{"formula": "BaGeSi3O9", "sg": "P-6c2", "case": "Pr on Ba's site", "xc": "r2SCAN with HSE06 band edges", "emission linewidth at 300 K for hole capture by the 0 charge state [eV]": 0.60}
{"formula": "6H-rubidium magnesium fluoride", "case": "substitutional Cl impurity at the F site, site 6h at 0.52 0.04 0.25", "xc": "r2SCAN with HSE06 band edges", "photoluminescence linewidth at 300 K for recombination of a conduction-band electron with the defect in charge state +1 [eV]": 0.74}
{"formula": "ZnPtF6", "sg": "R-3", "case": "Co on Zn's site", "xc": "r2SCAN with HSE06 band edges", "remark": "further charges may be stable", "photoluminescence linewidth at 300 K for recombination of a conduction-band electron with the defect in charge state +1 [eV]": 0.40}
{"formula": "beta-aluminium fluoride", "case": "substitutional S impurity at the F site, site 16h at 0.18 0.11 0.53", "xc": "r2SCAN with HSE06 band edges", "remark": "further charges may be stable", "emission linewidth at 300 K for hole capture by the -1 charge state [eV]": 0.79}
{"formula": "AgMg2InTe4", "sg": "I-42m", "case": "F on Te's site", "xc": "r2SCAN+rVV10 with HSE06 band edges", "emission linewidth at 300 K for hole capture by the 0 charge state [eV]": 0.43}
{"formula": "orthorhombic Ca2SnO4 (calcium orthostannate)", "sg": "Pbam", "case": "substitutional Li impurity at the Ca site", "xc": "r2SCAN with HSE06 band edges", "photoluminescence linewidth at 300 K for recombination of a conduction-band electron with the defect in charge state 0 [eV]": 0.64}
{"formula": "rhombohedral magnesium zinc oxide MgZnO2", "sg": "R-3m", "case": "substitutional N impurity at the O site", "xc": "r2SCAN with HSE06 band edges", "photoluminescence linewidth at 300 K for recombination of a conduction-band electron with the defect in charge state 0 [eV]": 0.65}
{"formula": "rhombohedral Ag3BO3 (silver orthoborate)", "sg": "R-3c", "case": "substitutional Ge impurity at the B site", "xc": "r2SCAN with HSE06 band edges", "photoluminescence linewidth at 300 K for recombination of a conduction-band electron with the defect in charge state +1 [eV]": 0.38}
{"formula": "MgCd3Se4", "sg": "P-43m", "case": "interstitial Se", "xc": "r2SCAN+rVV10 with HSE06 band edges", "photoluminescence linewidth at 300 K for recombination of a conduction-band electron with the defect in charge state +1 [eV]": 0.29}
{"formula": "hexagonal YF3 (yttrium fluoride)", "sg": "P63/m", "case": "interstitial Li", "xc": "r2SCAN with HSE06 band edges", "remark": "further charges may be stable", "emission linewidth at 300 K for hole capture by the 0 charge state [eV]": 0.77}
{"formula": "orthorhombic CaAlO(BO3)", "sg": "Ccc2", "case": "substitutional Si impurity at the B site", "xc": "r2SCAN with HSE06 band edges", "remark": "further charges may be stable", "emission linewidth at 300 K for hole capture by the -1 charge state [eV]": 0.79}
{"formula": "rhombohedral Ti3W(PO4)6", "sg": "R3", "case": "Ti-on-W antisite", "xc": "r2SCAN with HSE06 band edges", "photoluminescence linewidth at 300 K for recombination of a conduction-band electron with the defect in charge state -1 [eV]": 0.77}